Calculated properties

Au6 Cu2 Mg1 [C2/m] was studied in r2SCAN, where its unit cell volume equals 291.1 Å³, its number of atoms in the cell equals 18 and its volume per atom equals 16.17 Å³.
Within r2SCAN, Al3 La9 N2 [P4/mmm] is found to have a unit-cell volume of 390.6 Å³ and a number of atoms in the cell of 14.
Ag1 Au3 Zn4 [R3̄m] was studied in r2SCAN+SOC, where its conventional cell volume (hexagonal axes) equals 372.1 Å³ and its number of atoms in the cell equals 24.
Within PET-OMat-S (machine-learned potential), P2 Si1 Zn1 [R3m] is found to have a unit cell volume (hexagonal axes, Z = 3) of 234.9 Å³.
Within MS-PBEl, Cd2 Mg1 S1 Te2 [P3m1] is found to have a unit cell volume of 191.3 Å³, a number of formula units Z of 1 and a volume per atom of 31.88 Å³.
Co3 Pt1 [Pmmn] was studied in EAM (force field), where its unit cell volume equals 93.83 Å³, its number of atoms in the cell equals 8 and its volume per atom equals 11.73 Å³.
Within HSEsol, Al1 Cu1 Pt1 Ru1 [F4̄3m] (remark: doubtful) is found to have a unit cell volume of 219.2 Å³, a number of atoms in the cell of 16 and a volume per atom of 13.70 Å³.
In1 N6 Sc2 Y3 [Cmmm] was studied in r2SCAN+D3(BJ)-ATM, where its unit-cell volume equals 318.0 Å³ and its number of atoms in the cell equals 24.
Cu1 Mg1 Sb1 [Pnma] was studied in r2SCAN, where its unit-cell volume (24 atoms) equals 469.2 Å³.
Within PBE+U, F7 Fe1 Mg1 Tl2 [Imma] is found to have a unit-cell volume of 700.9 Å³ and a number of formula units Z of 4.
Ba1 Cu4 O6 Sr1 [C2/m] was studied in MACE-MPA-0 (machine-learned potential), where its cell volume V equals 352.7 Å³ and its number of formula units Z equals 2.
Within LDA, Hg1 Mg6 Te7 [R3m] is found to have a unit-cell volume (hexagonal axes, 42 atoms) of 1387 Å³ and a volume per atom of 33.03 Å³.
Within HSE06, Sb4 V1 [C2/c] (remark: doubtful: it relaxed to a cell whose proportions differ from the given one's by over 8%) is found to have a volume of the conventional unit cell (Z = 4) of 579.4 Å³.
Within LDA, Cs1 K1 O1 [F4̄3m] is found to have a unit-cell volume (12 atoms) of 283.0 Å³.
Ni [I4/mmm] was studied in EAM (force field), where its unit cell volume (2 atoms) equals 21.85 Å³.
C1 Fe1 Mn2 Sn1 [P4/mmm] was studied in MACE-MPA-0 (machine-learned potential), where its unit cell volume (Z = 1) equals 61.13 Å³ and its volume per atom equals 12.23 Å³.
Ga3 Pt1 Y4 [Imm2] was studied in r2SCAN, where its unit cell volume (Z = 2) equals 375.0 Å³ and its volume per atom equals 23.44 Å³.
Within r2SCAN+U, Ac2 Al1 Fe1 O6 [P4/nbm] is found to have a cell volume V (40 atoms) of 484.0 Å³ and a volume per atom of 12.10 Å³.
Pt1 Se1 [R3̄m] was studied in r2SCAN, where its unit-cell volume (hexagonal axes, Z = 6) equals 243.2 Å³ and its volume per atom equals 20.27 Å³.
Within r2SCAN, Ca4AgSi4 [Immm] is found to have a volume of the conventional unit cell (18 atoms) of 411.7 Å³.
Ag2 Mg1 Se4 Si1 [I4̄2m] was studied in N12-SX, where its unit cell volume (16 atoms) equals 403.1 Å³ and its volume per atom equals 25.19 Å³.
Au2 K4 O1 [P6̄2m] was studied in r2SCAN, where its conventional cell volume equals 214.8 Å³ and its number of atoms in the cell equals 7.
Ag3AuO2 [R-3m] was studied in PBEsol, where its conventional cell volume (hexagonal axes, 18 atoms) equals 310.6 Å³ and its volume per atom equals 17.25 Å³.
Within LDA, Li3As [P6/mmm] is found to have a volume of the conventional unit cell of 82.75 Å³ and a number of atoms in the cell of 4.